First-principles data

Calculations on PbFe₂Se₄ (I422, #97) with r2SCAN+rVV10 yield a density of 6.04 g/cm3 and a cohesive energy per atom of 3.82 eV atom⁻¹.

With rev-vdW-DF2, we obtain for Sb2TeSe2 (Cm) a density of 5.83 g/cm3, an E_hull (compound itself excluded from the hull) of 86 meV/atom and a D(E_F) of 0.04 per eV per atom.

With r2SCAN+rVV10, we obtain for K₃BN₂ (R3̄m, #166) a net magnetic moment μ of 0.00 μ_B/atom.

With PBEsol, we obtain for lithium oxide (Fm3̄m, #225) (under biaxial strain of -1% in the (001) plane) a frequency of the lowest Γ-point optical mode (negative values denote imaginary frequencies) of 459.9 cm⁻¹ and a lattice thermal conductivity parallel to c (300 K) of 22.71 W/m·K.

With LDA, we obtain for a sheet of Bi2Te2Se (R-3m) (2 layers) an energy of cleavage of 0.29 J m⁻².

Calculations on CaTi₂GeO₆ (Fm3̄m, #225) (6 GPa) with CHGNet 0.3.0 (machine-learned potential) yield a frequency of the lowest Γ-point optical mode (negative values denote imaginary frequencies) of -313.3 cm⁻¹.

With PBE, we obtain for CsAuHg (Cmcm, #63) a mean atomic volume of 40.5 Å³ per atom.

Calculations on PtCu₂Al (P3̄m1, #164) with EAM (force field) yield a frequency of the lowest Γ-point optical mode (negative values denote imaginary frequencies) of 57.27 cm⁻¹.

With PBEsol, we obtain for Au₂SnIn (P3m1, #156) a formation energy per atom of -0.03 eV atom⁻¹.

With PET-OMAD-S (machine-learned potential), we obtain for Cs₆CdZnBr₁₀ (I4̄2m, #121) a G_H of 6.16 GPa, an E_Hill of 15.57 GPa, a C11 of 15.78 GPa, a C12 of 6.95 GPa, a C13 of 9.18 GPa and a C33 of 17.72 GPa.

With PBEsol, we obtain for wolframite-type scandium tantalate a G_H of 74.42 GPa, an E_Hill of 196.7 GPa, a VRH Poisson's ratio of 0.322, a speed of sound (longitudinal, polycrystalline) of 6.396 km/s and a transverse sound velocity v_t of the polycrystalline aggregate of 3.280 km/s.

With phonons alone in r2SCAN, at 300 K, we obtain for Be₂ZnP₂ (P3̄m1, #164) an electron MFP at 300 K from r²SCAN of 8.1 nm.

With r2SCAN+rVV10, we obtain for BiPtI (Cmcm, #63) a mean atomic volume of 28.5 Å³ per atom.

With r2SCAN+rVV10, we obtain for ScY2AlO6 (P-6m2) a bulk modulus B of 177 GPa.

Calculations on Sn₂As₁₂P₇ (P3̄, #147) with r²SCAN yield a net magnetic moment μ of 0.00 μ_B/atom.

Calculations on P₂BrCl₇ (Cm, #8) with r2SCAN+D4 yield a density of 2.13 g/cm3 and an E_hull (compound itself excluded from the hull) of 49 meV/atom.

Calculations on SrB₂C₂ (P4/mbm, #127) with r²SCAN yield a density of 3.72 g/cm3, an E_hull (compound itself excluded from the hull) of 12 meV/atom, a cohesive energy per atom of 6.25 eV atom⁻¹ and a D(E_F) of 0.077 per eV per atom.

With PET-MAD-S 1.6 (machine-learned potential), we obtain for Zn₂C (Fm3̄m, #225) a mean atomic volume of 11.3 Å³ per atom.

Calculations on neodymium tantalate (P2₁/c, #14) with PBEsol yield a density of 8.25 g/cm3.

With PBEsol, we obtain for Ca₄Cd₃ (I4/mmm, #139) a lowest principal resistivity ρ_min at 300 K (phonon scattering only) of 14.80 μΩ cm, a ρ_max/ρ_min over crystal directions of 1.03, a phonon contribution to the electrical resistivity at 77 K (Ziman formula) of 3.21 μΩ cm, a phonon-limited TCR at 300 K of 0.34 % per K, a τ_Drude(300 K) of 12.8 fs and a Drude plasma frequency ω_p from PBEsol of 5.06 eV.

Calculations on TiAl₂ (Immm, #71) with r²SCAN yield a density of 3.50 g/cm3, an E_hull (compound itself excluded from the hull) of 270 meV/atom, a cohesive energy per atom of 4.16 eV atom⁻¹ and a D(E_F) of 0.83 per eV per atom. In experiments on TiAl2 (I41/amd), the density is 3.512 g/cm³ (X-ray density).

Calculations on RhTeI (P3m1, #156) with r2SCAN+D4 yield a density of 7.03 g/cm3 and an E_hull (compound itself excluded from the hull) of 10 meV/atom.

With r²SCAN, we obtain for Mo2AsP (P-6m2) a frequency of the lowest Γ-point optical mode (negative values denote imaginary frequencies) of 191.9 cm⁻¹, a basal-plane ρ_e-ph at 300 K of 15.60 μΩ cm, a ρ_ph(300 K) along c of 10.60 μΩ cm, an EPC constant λ of 0.285 and an electronic MFP λ_e (T = 300 K) of 8.947 nm.

With r²SCAN, we obtain for Li₆ZnGe₂ (P3m1, #156) a density of 3.17 g/cm3, an E_hull (compound itself excluded from the hull) of 16 meV/atom, a cohesive energy per atom of 2.44 eV atom⁻¹ and a D(E_F) of 0.17 per eV per atom.

Calculations on Cs₄PbSe₃ (Cm, #8) with r2SCAN with spin-orbit coupling yield a valley splitting Δ_v of the valence band edge at the r²SCAN level of 0.000 meV.

Calculations on Ge₂W₅As₂Te₁₀ (P3m1, #156) with r2SCAN+rVV10 yield a computed band-gap energy of 0.50 eV.

Calculations on ZrSiC2 (P3m1) with MACE-MPA-0 (machine-learned potential) yield a mean atomic volume of 13.4 Å³ per atom.

With LDA+SOC, we obtain for Ta3HfC4 (P4/mmm) (remark: doubtful: it includes the strain energy of another functional's geometry) a formation energy per atom of -0.74 eV atom⁻¹.

Calculations on Fe₅GaSi₄ (R3̄m, #166) with r²SCAN yield a mean atomic volume of 10.4 Å³ per atom.

With HSE06, we obtain for LiSi6S (R-3m) a computed band-gap energy of 1.27 eV.

With PBEsol, we obtain for aluminum sulfide (Cc, #9) a density of 2.349 g/cm3 and a cell angle beta (conventional cell) of 121.6 degrees. Measurements on Al2S3 (hexagonal, P63mc) find a density of 2.37 g/cm³.

With PBE+D3(BJ), we obtain for a 2D slab of Hf₂ZrSe₄Te₂ (C2/m, #12) (2-layer) an energy of cleavage of 0.46 J m⁻².